{"formula": "LiCaSb", "sg": "Pnma", "xc": "r²SCAN+rVV10", "unit-cell volume [Å³]": 290.8, "number of atoms in the cell": 12, "volume per atom [Å³]": 24.23}
{"formula": "ordered TaMoGe0.5Si0.5", "sg": "P4mm", "xc": "AM05", "unit-cell volume (6 atoms) [Å³]": 93.63}